At the HSE06 level, BaCaGeBi (Pmmm) shows a unit cell volume (Z = 1) of 126.6 Å³.

At the r2SCAN+rVV10 level, RbRaNbS4 (P21/m) shows a cell volume of 440.3 Å³ and a number of formula units Z of 2.

At the PBE level, HfSiO4 (I41/amd) shows a unit cell volume (Z = 4) of 263.3 Å³ and a volume per atom of 10.97 Å³.

At the MACE-MPA-0 (machine-learned potential) level, HfZrNi2Sn2 (R3m) shows a cell volume (hexagonal axes) of 344.6 Å³ and a number of atoms in the cell of 18.

According to LDA, SrS3 (Aea2) has a unit cell volume of 368.3 Å³ and a number of atoms in the cell of 16.

At the r2SCAN+rVV10 level, BaCaTi2O6 (Amm2) shows a conventional cell volume of 248.6 Å³ and a number of formula units Z of 2.

According to PBEsol, NaMg15Hf15MoB64 (P6/mmm) has a conventional cell volume (Z = 1) of 931.2 Å³.

According to MACE-MPA-0 (machine-learned potential), Ni2PdCuSn4 (P-3m1) has a cell volume of 150.3 Å³ and a number of formula units Z of 1.

At the PBEsol level, K3F2Cl (P-3m1) shows a unit cell volume of 132.7 Å³ and a number of atoms in the cell of 6.

At the rVV10 level, MnFeSe2 (P-4m2) (remark: doubtful: the run may have ended in a false, metastable or unconverged electronic or spin state) shows a volume of the conventional unit cell of 75.47 Å³ and a number of atoms in the cell of 4.

According to r2SCAN+D3(BJ)-ATM, InSc3N4 (Pmm2) has a unit cell volume of 108.9 Å³ and a number of atoms in the cell of 8.

At the HSEsol level, MgTa2O6 (Pnma) shows a cell volume of 402.8 Å³, a number of formula units Z of 4 and a volume per atom of 11.19 Å³.